{"formula": "orthorhombic La4PtCu3", "sg": "Pmm2", "xc": "HISS+SOC", "cell volume V [Å³]": 207.8, "number of formula units Z": 1, "volume per atom [Å³]": 25.97}
{"formula": "orthorhombic GaAl2SbAs2", "sg": "Imm2", "xc": "r2SCAN", "unit cell volume (Z = 2) [Å³]": 298.0}
{"formula": "Hf3CuSi3", "sg": "C2/m", "xc": "r2SCAN", "volume of the unit cell (28 atoms) [Å³]": 450.0}
{"formula": "tetragonal AgCuAl2Te4", "sg": "P-4m2", "xc": "HSE06+D3", "cell volume V [Å³]": 221.7, "number of formula units Z": 1}
{"formula": "trigonal CoCu", "sg": "P-3m1", "xc": "r2SCAN", "unit-cell volume [Å³]": 135.6, "number of atoms in the cell": 12}
{"formula": "tetragonal GeWO5", "sg": "I4mm", "xc": "PBE", "volume of the unit cell (14 atoms) [Å³]": 231.7}
{"formula": "cubic ZrCu2Zn", "sg": "Fm-3m", "xc": "PBEsol", "cell volume [Å³]": 230.2, "number of atoms in the cell": 16, "volume per atom [Å³]": 14.38}
{"formula": "cubic La3AlBr3", "sg": "Pm-3m", "xc": "r²SCAN+rVV10", "cell volume V (Z = 1) [Å³]": 231.9}
{"formula": "Sr3TaO5", "sg": "P3", "xc": "r2SCAN", "unit cell volume [Å³]": 430.6, "number of formula units Z": 3}
{"formula": "epsilon-Cu3Sn", "sg": "Cmcm", "xc": "PET-MAD (a learned potential that was trained on r²SCAN), at its own relaxed structure and not DFT's", "unit cell volume [Å³]": 1122, "number of atoms in the cell": 80}
{"formula": "orthorhombic Ti3Cu2Al", "sg": "Pmmn", "xc": "SevenNet-0 (machine-learned potential)", "unit-cell volume [Å³]": 181.4, "number of atoms in the cell": 12}
{"formula": "YScN2", "sg": "P4/mmm", "xc": "PBEsol", "unit-cell volume [Å³]": 51.34, "number of formula units Z": 1}
{"formula": "rhombohedral Ru4Co3", "sg": "R-3m", "xc": "PET-OMat-S (machine-learned potential)", "unit cell volume (hexagonal axes, 21 atoms) [Å³]": 265.8}
{"formula": "monoclinic Ni2AuAgPb4", "sg": "P2/m", "xc": "LDA", "volume of the conventional unit cell [Å³]": 164.3, "number of formula units Z": 1}
{"formula": "monoclinic ruthenium monoaluminide", "sg": "P2/m", "xc": "N12", "unit cell volume (Z = 3) [Å³]": 81.97}
{"formula": "tetragonal Ba3Mn4Zn4As4Te5", "sg": "P42/mmc", "xc": "r²SCAN+rVV10", "cell volume [Å³]": 1055, "number of formula units Z": 2}